Calculated properties

Calculations on C substituting for As (CAs) in Ba₂MgAs₂ in Cmc2₁ (Wyck. 4a, frac. coords. 0 0.17 0.71) with r2SCAN+rVV10 with HSE06 band edges yield a zero-phonon energy for hole capture at a centre of charge -1 of 0.87 eV, a Franck–Condon relaxation energy on hole trapping by the -1 charge state of 0.41 eV, a mean phonon energy Eph for capture of a hole by the -1 charge state of 21 meV, a Huang–Rhys factor S (lower bound, hole capture, q = -1) of 19.5, a classical barrier for nonradiative hole capture in charge state -1 of 0.12 eV and an emission peak energy for radiative hole capture in charge state -1 of 0.45 eV. With r2SCAN+U, we obtain for BaMo₂O₂(P₂O₇)₂ in P2₁/c a TN of 0.90 K, a magnetic transition temperature from mean-field theory (MFT) of 2.6 K, a paramagnetic Curie–Weiss temperature of -1.6 K, a magnon bandwidth W of 1.6 meV and a speed of the fastest magnons of 1.0 km/s. With r2SCAN+rVV10, we obtain for SbAsTe₃ in Pnma an atomic volume of 31.6 Å^3/atom. Calculations on CaCoSnO₄ in Imma with HSE06 yield a calculated smallest direct gap of 3.20 eV and a calculated band gap in the presence of spin-orbit coupling of 3.15 eV. Calculations on La5RuSi2 in Pbam with r2SCAN yield an unscreened free-carrier plasma energy ħω_p of 2.14 eV, a minimum unscreened plasma energy over polarizations of 1.99 eV, an energy of the lowest plasmon mode of 12.59 eV, a solar absorptivity of the opaque material of 46 %, a daylight transmission at 10 nm thickness of 24 % and a width of the hyperbolic region of 0.00 eV. With r2SCAN, we obtain for ZrCuAs₂ in P4/nmm a nearest-neighbour bond length d(Cu–As) of 2.51 Å, a closest As–As contact distance of 2.67 Å and a nearest-neighbour bond length d(Zr–As) of 2.83 Å. Calculations on C₁₃H₁₃AgN₂O₂S in P-1 with r2SCAN + SOC yield a SOC-corrected r2SCAN band gap of 2.62 eV. Calculations on matlockite-type SrClF in P4/nmm (300 K) with r2SCAN yield a cutoff frequency for 50% of the phonon heat transport in 100 nm grains of 86 cm⁻¹ and a cutoff frequency for 90% of the phonon heat transport in 100 nm grains of 238 cm⁻¹. Calculations on SrPdAs₂ in Cmcm with r2SCAN yield a spectral reflectance R(λ) at 450 nm of 33 %, a spectral reflectance R(λ) at 550 nm of 49 %, a spectral reflectance R(λ) at 633 nm of 56 % and a spectral reflectance R(λ) at 650 nm of 57 %. With r2SCAN, we obtain for Ti₃TaC₂N₂ in R-3m a nitrogen electric field gradient (Vzz) of -0.25 ×10²¹ V/m², a ηQ(N) of 0.00, a magnitude of CQ(N) of 0.125 MHz and a frequency of the uppermost N NQR line of 0.094 MHz. With r2SCAN+rVV10, we obtain for Ti(0001) (P6₃/mmc) grown on HfSiS(001) (P4/nmm) a work of separation of 3.04 J m⁻², a minimum interfacial distance of 2.43 Å and a ΔΦ (film relative to the substrate) of -0.0562 eV. Calculations on Cr substituting for Ge (CrGe) in Ag₂CdGeS₄ in Pmn2₁ (at the allowed chemical potentials that minimize its formation energy) with r2SCAN with HSE06 band edges yield a defect formation energy at mid-gap of 1.03 eV. With r2SCAN, we obtain for ScTa2S4 in Imm2 an atomization energy per atom with SOC of 5.87 eV/atom. Calculations on Ni₂ZnP₂ in C2/m with r2SCAN yield a Ni 3d partial density of states at the Fermi level per eV per Ni atom of 0.52, a Zn 3d partial density of states at the Fermi level per eV per Zn atom of 0.008 and a P 3p partial density of states at the Fermi level per eV per P atom of 0.33. Calculations on the (11-20) CsMnI₃ surface in P6₃/mmc (outermost layer a half-occupied layer of I, subsurface CsMnI, from the bulk band edges) with r2SCAN+U+rVV10 yield a surface ionisation energy of 6.03 eV. Calculations on Hg₂TcF₆ in P-1 with r2SCAN shifted to the HSE06 gap yield a zero-frequency electronic refractive index of 1.86, a clamped-ion dielectric permittivity ε(∞) of 3.45, an index of refraction n for 589 nm light of 1.92, an optical anisotropy Δn in the long-wavelength limit of 0.291, a birefringence at 589 nm of 0.362 and a V-number of 17. Calculations on a neutral S vacancy in patronite VS4 in C2/c (site 8f at 0.22 0.2 0.74, S-rich) with r2SCAN+rVV10 yield a defect formation energy of 0.73 eV. With r2SCAN, we obtain for MAX-phase Hf₂SnN an electron occupation of the 2p subshell per nitrogen atom of 4.0 and a DOS-weighted average of E − EF over occupied N 2p states of -6.09 eV. With vdW-DF-cx, we obtain for K3B6O10Br in R3m an E_f of -2.43 eV/atom. With r2SCAN with HSE06 band edges, we obtain for Ta substituting for Hf (TaHf) in Ba₃HfF₁₀ in Cmcm a (+1/0) defect level above the top of the valence band of 5.98 eV, a donor ionization energy (+1/0) of 2.97 eV and an acceptor ionization energy (0/−1) of 8.40 eV. With r2SCAN+U+rVV10, we obtain for Rb₂LiNiCl₆ in P-3m1 an E_f of -1.62 eV/atom. With HISS, we obtain for SrCd₂Au₂Al₂ in R-3m a calculated Eg of 0.00 eV. Calculations on Th2Co2In in Immm with r2SCAN yield a total magnetic moment per atom of 0.25 μ_B/atom. Calculations on SrPdCr₂O₈ in P-3 with r2SCAN (remark: has imaginary modes; without LO-TO splitting) yield a maximum zone-center phonon frequency (no LO-TO splitting) of 971 cm⁻¹. Calculations on tetragonal Mn₂B in I4/mcm (j: 0.91, double counting: fixed, bands: pbesol, kelvin: 600) with PBEsol+DMFT at 600 K with J = 0.91 eV and a fixed double counting yield a share of the density of states projected onto magnetic ions at the poorer gap edge in dynamical mean-field theory (0 if there is no gap or a wide band sets it) of 0.00 %. Calculations on Ca₄Hf₄O₁₁ in Pm with r2SCAN yield a vib. free energy (50 K) of 57 meV per atom, a vib. free energy (100 K) of 55 meV per atom, a vib. free energy (200 K) of 44 meV per atom, a vib. free energy (298 K) of 25 meV per atom, a vib. free energy (600 K) of -72 meV per atom and a vib. free energy (1000 K) of -257 meV per atom. Calculations on neutral antisite Au on the Ag sublattice (AuAg) in CsAgAu₂Se₂ in C2/m (36-site supercell) with r2SCAN yield a maximum host-atom displacement of 0.100 Å. Calculations on RuBiSb in P2₁/c with r2SCAN yield a ruthenium electric field gradient (Vzz) of 13.4 ×10²¹ V/m², a ηQ(Ru) of 0.69, a magnitude of CQ(Ru) of 149 MHz, a frequency of the uppermost Ru NQR line of 41.6 MHz, a bismuth electric field gradient (Vzz) of -57.1 ×10²¹ V/m² and a ηQ(Bi) of 0.81. Calculations on Be on B's site in K7BaY2B15O30 in R32 (site 9d at 0.75 0 0) with DD-RSH-CAM (remark: further charges may be stable) yield an acceptor ionization energy (0/−1) of 3.33 eV and a (0/−1) defect level below the bottom of the conduction band of 5.74 eV. With LDA, we obtain for In substituting for Pb (InPb) in a sheet of CaPb₂O₂Cl₂ (1-in-10 replacement) (remark: doubtful) an ionisation energy of 5.36 eV. With r2SCAN, we obtain for Rh₄GaAlSn₂ in Pmmm (lattice fixed to that of Co₄GaAlSn₂) a lowest zone-center optical phonon frequency (negative if imaginary) of 39.43 cm⁻¹. With r2SCAN+rVV10, we obtain for LaPS₄ in P2₁/c an avg. Bader charge (La) of 1.96 e, an avg. Bader charge (P) of 1.62 e and an avg. Bader charge (S) of -0.90 e.